With LDA, we obtain for Mn₂Li₃Au₃ (Pmmm) (remark: not the ground state) a magnetization M of 0.97 μB/atom. Calculations on C8H9CoNO6 (P-1) with r2SCAN+rVV10 yield an average QTAIM charge of N of -1.22 e, an average QTAIM charge of H of 0.41 e, an average QTAIM charge of Co of 1.41 e, an average QTAIM charge of C of 0.46 e and an average QTAIM charge of O of -1.26 e. Calculations on AlGaNb₂O₈ (Cm) (-0.5% uniaxial strain along [001]) with r²SCAN (remark: doubtful) yield an electron effective mass m* of 1.48 m₀. Calculations on CdSb₂O₆ (P3̄1m) with G0W0@r2SCAN yield a minimum over k of Ec(k) − Ev(k) in r2SCAN-based G0W0 of 4.35 eV and a smallest vertical gap minus band gap by single-shot GW on r2SCAN orbitals of 0.30 eV.